In2GaS3 (P-3m1) by PET-OMAD-S (machine-learned potential) => cell volume (Z = 1) 125.2 Å³, volume per atom 20.86 Å³
Ba2Mn3As2O2 (I-4m2) by GGA-PBEsol => unit-cell volume 325.8 Å³, number of formula units Z 2, volume per atom 18.10 Å³
Nb5ZrN6 (P-3m1) by PET-OMat-S (machine-learned potential) => conventional cell volume (Z = 1) 134.6 Å³, volume per atom 11.22 Å³
NaGaPb2 (P2/m) by r²SCAN => volume of the unit cell (4 atoms) 106.4 Å³
NaFeO2 (R-3m) by CHGNet 0.3.0 (machine-learned potential) => unit-cell volume (hexagonal axes) 131.9 Å³, number of formula units Z 3, volume per atom 10.99 Å³
Ni3Ru (R-3m) by PET-OMat-S (machine-learned potential) => volume of the unit cell (hexagonal axes) 140.5 Å³, number of atoms in the cell 12
Al3GaN2As2 (Fmm2) by GGA-PBE => unit-cell volume 521.8 Å³, number of atoms in the cell 32
CuIn3Sb2S2 (P-4m2) by GGA-PBEsol => volume of the unit cell (8 atoms) 216.6 Å³, volume per atom 27.07 Å³
ScCo2Si2 (I4/mmm) by SevenNet-0 (machine-learned potential) => conventional cell volume (10 atoms) 137.0 Å³
Sn2Pb3Si3 (R3m) by PET-OMAD-S (machine-learned potential) => volume of the unit cell (hexagonal axes, Z = 3) 739.3 Å³, volume per atom 30.80 Å³
Cu8Se (I4/mmm) by PET-MAD-S 1.6 (machine-learned potential) => volume of the conventional unit cell 222.6 Å³, number of atoms in the cell 18
TlInS2 (I4/mcm) by PET-OMat-S (machine-learned potential) => unit-cell volume (Z = 4) 433.3 Å³
LaSiTe3 (R-3) by HSE06 => volume of the conventional unit cell (hexagonal axes, Z = 6) 1178 Å³, volume per atom 39.28 Å³
KNbO3 (Pm-3m) by SCAN+rVV10 => unit cell volume 63.26 Å³, number of formula units Z 1
TiSnS4 (Imma) by MACE-MPA-0 (machine-learned potential) => unit cell volume (Z = 4) 532.3 Å³
Y3TiRu4 (P4/mmm) by GGA-PBEsol => cell volume 140.9 Å³, number of formula units Z 1, volume per atom 17.61 Å³
TeO2 (Fdd2) by GGA-PBEsol (remark: doubtful: it relaxed to a cell whose proportions differ from the given one's by over 8%) => cell volume V (Z = 8) 369.6 Å³
NaBaHTe (P-6m2) by r²SCAN+rVV10 => unit cell volume (Z = 1) 103.8 Å³
Y2Fe5Ni5 (Amm2) by GGA-PBE => unit cell volume (Z = 2) 340.4 Å³
Nb2WAl (Fm-3m) by r²SCAN => unit cell volume (16 atoms) 269.9 Å³
Mg2MnH7 (C2/c) by GGA-PBE => volume of the conventional unit cell 295.2 Å³, number of formula units Z 4
Ba2PtNiO6 (Fm-3m) by GGA-PBEsol => cell volume (40 atoms) 509.3 Å³, volume per atom 12.73 Å³
LiYCl4 (I41/a) by r²SCAN => conventional cell volume 541.0 Å³, number of formula units Z 4, volume per atom 22.54 Å³
Sr2TiOsO6 (Fm-3m) by HISS => conventional cell volume 471.8 Å³, number of formula units Z 4
BaLu4Rh5 (P4/mmm) by GGA-PBE => cell volume (Z = 1) 203.3 Å³
WSiC2 (P63mc) by PET-OMat-S (machine-learned potential) => unit cell volume 93.85 Å³, number of formula units Z 2
BaAuP (I41md) by GGA-PBEsol => unit cell volume (12 atoms) 294.9 Å³
TaW2Mo (P2/m) by GGA-PBEsol => cell volume 63.86 Å³, number of atoms in the cell 4
CSiO4 (F-43m) by AM05 => unit cell volume (24 atoms) 326.6 Å³
ZrAgZn2 (F-43m) by MS-B86bl => unit cell volume 270.6 Å³, number of formula units Z 4
ordered PbSe0.5Te0.5 (P4/mmm) by GFN1-xTB (tight binding) => unit-cell volume (4 atoms) 113.2 Å³, volume per atom 28.29 Å³
Pd2AgGa (P4/mmm) by r²SCAN => unit cell volume 60.80 Å³, number of formula units Z 1